Simulation summary

Within LDA, a neutral Rb vacancy in ordered Cs0.5Rb0.5H (Cmmm) (biaxially strained by +1.2% in the (110) plane, supercell of 32 atoms, pure-element chemical potentials) is found to have a formation enthalpy of 2.5 eV. Within r2SCAN+D4+SOC, neutral antisite Zn on the Ga sublattice in ZnGaAlSe3Te (P1) (35-atom simulation cell, with respect to the elemental phases) (remark: doubtful: it includes the strain energy of another functional's geometry) is found to have a formation enthalpy of 0.9 eV. A neutral In vacancy (site 1 of 2) in RbYIn2Cl6 (R3) (30-atom simulation cell, with respect to the elemental phases) was studied in MACE-MPA-0 (machine-learned potential), where its formation enthalpy equals 0.6 eV. A neutral Se vacancy (site 4 of 4) in Mg4CdZnSe6 (P2/m) (24-atom simulation cell, with respect to the elemental phases) was studied in PET-MAD-S 1.6 (machine-learned potential), where its formation enthalpy equals 4.0 eV.